Simulation summary

[PET-MAD-S 1.6 (machine-learned potential)] Ba3MoO6 [C2/m], +1% biaxial strain in the (010) plane: volume = 17.0 Å³/atom
[r2SCAN with HSE06 band edges] KSnO5P [Pna21, #33], N_O defect, site 4a at 0.01 0.49 0.42, in the growth that favours it most: formation energy with Fermi level at valence band top (charge +2) = 0.49 eV, formation energy with Fermi level at valence band top (charge +1) = 1.56 eV, formation energy with Fermi level at valence band top (charge 0) = 2.96 eV, formation energy with Fermi level at valence band top (charge -1) = 5.59 eV
[r2SCAN+rVV10] intermetallic CaNbRh [P4/nmm, #129]: nearest neighbours (Nb–Rh) = 2.67 Å, nearest neighbours (Ca–Rh) = 3.07 Å
[DFT-HSE06] Sr6Co4O13 (strontium cobalt oxide) [C2/m, #12]: theoretical band gap = 1.90 eV